## HgZnSTe (R3m)
PBEsol results
compression modulus: 55 GPa

## Ba2ZrTaO6 (Fm-3m)
r2SCAN results
compression modulus: 177 GPa

## LaAu2B2C (I4/mmm)
PBEsol results
compression modulus: 164 GPa

## NaCuTe (P6_3/mmc)
r2SCAN+rVV10 results
compression modulus: 38 GPa